First-principles data

According to r2SCAN+D4, a (0001) slab of β-arsenic telluride has a surface ionization potential (IP) of 5.0 eV.
According to r2SCAN+rVV10 with HSE06 band edges, a Te_Tl center in TlLuTe₂ (R3̄m) (under the most favorable growth conditions for the defect) has an energy of formation for net charge 0 with the electron chemical potential at the VBM of 0.77 eV and an energy of formation for net charge -1 with the electron chemical potential at the VBM of 0.78 eV.
According to r2SCAN, Mn₂Pd₄SiGe (C2/m) (superlattice period 2 + 2) (remark: doubtful: it includes the strain energy of another functional's geometry) has an E_form of -0.5 eV atom⁻¹.
At the r2SCAN level, Yb2HfTa2C5 (P2/m) shows an average volume per atom of 13 Å^3/atom.
At the HSE06 level, Cs₂EuV₄O₁₂ (P4/mmm) shows a calculated E_gap of 0.5 eV.
At the r2SCAN level, a (011) slab of FeGaGe (Fddd) shows an E_vac − EF of 4.5 eV.
According to r2SCAN, Ba₃Pt₂O₇ (Cc) has an E_form of -1.9 eV atom⁻¹.
According to r2SCAN+U, a (001) slab of InMoO₄ (P2₁/c) (outermost layer O, subsurface O and Mo) has a calculated surface band gap of 1.35 eV.
According to r2SCAN+rVV10, K2Mg3SiAs4 (C222) has an average Bader volume of K of 23.2 Å3, an average Bader volume of Mg of 6.7 Å3, an average Bader volume of Si of 15.8 Å3 and an average Bader volume of As of 43.2 Å3.
At the r2SCAN level, a (001) slab of Ba₂Ag₂NiO₂Se₂ (I4/mmm) (outermost layer a half-occupied layer of Se, subsurface 2 Ag, from the bulk band edges) shows a surface electron affinity (EA) of 5.4 eV.
According to r2SCAN, Zn₃GaCr₈S₁₆ (R3m) (evaluated at temperature T = 600 K) has a frequency at 50% cumulative lattice thermal conductivity of 68 1/cm and a frequency at 90% cumulative lattice thermal conductivity of 142 1/cm.
According to r2SCAN, yttrium oxyselenide (P3̄m1) has a vib. free energy (50 K) of 49 meV/atom, a vib. free energy (100 K) of 47 meV/atom, a vib. free energy (200 K) of 35 meV/atom, a vib. free energy (298 K) of 14 meV/atom, a vib. free energy (600 K) of -90 meV/atom and a vib. free energy (1000 K) of -285 meV/atom.